With DFT-r2SCAN, we obtain for the Cl_i defect in NbTa2C2 (C2/c) a binding energy of one added Cl atom of -2.06 eV, a volume that one added Cl atom takes up of 14.8 Å³ and a change of the cell's net moment with one Cl atom added of 0.00 μB.

Calculations on FeScO3 (Amm2) (on the lattice of TiFeO3) with DFT-HSE06 yield a lowest optical phonon at the zone centre (negative if imaginary) of 169.7 cm⁻¹.

Calculations on LaBi(100) [Fm-3m]/HfO2(001) [P4_2/nmc] with r2SCAN+rVV10 (remark: this method failed a lab check: work of separation) yield a work of separation of 0.81 J/m².

With r2SCAN+rVV10 with HSE06 band edges, we obtain for Ge on As's site in orthorhombic SiAs2 (Pbam) (site 4h at 0.1 0.61 0.5, in the growth that favours it most) a formation energy with Fermi level at valence band top (charge +1) of 1.18 eV, a formation energy with Fermi level at valence band top (charge 0) of 0.89 eV and a formation energy with Fermi level at valence band top (charge -1) of 1.39 eV.

Calculations on ZrU2K2Se6 (C2/m) with r2SCAN+rVV10 yield a calculated band gap of 0.0 eV.

With r2SCAN+U+rVV10, we obtain for MoCs2Cl6 (Fm-3m) a shear modulus of 5.9 GPa, a Young's modulus of 15.8 GPa, a Poisson ratio of 0.34, a density of 3.60 g/cm³, a hydrostatic bulk modulus of 16.1 GPa and a universal anisotropy index of 3.7.

With vdW-DF-cx, we obtain for Pd3Hf5 (P4/mmm) a density of states within about 0.2 eV of the Fermi level of 0.797 states/eV per atom.

With DFT-r2SCAN, we obtain for Ga4Au3ScLa2 (P-4m2) a colour CIELAB (L*) of 78, a colour CIELAB (a*) of 2, a colour CIELAB (b*) of 2 and a colour CIELAB (C*) of 2.